## LuSF [R-3m]
PBEsol results
unit cell volume (hexagonal axes): 322.7 Å³
number of atoms in the cell: 18
volume per atom: 17.93 Å³

## Au2LaSi2 [No. 139]
PET-OMat-S (machine-learned potential) results
unit cell volume (Z = 2): 197.9 Å³

## NbO6Zr2 [No. 71]
SevenNet-l3i5 (machine-learned potential) results
unit cell volume: 201.6 Å³
number of formula units Z: 2

## Ge2HfSbTeZr [No. 129]
r²SCAN+rVV10 results
unit cell volume (12 atoms): 252.6 Å³
volume per atom: 21.05 Å³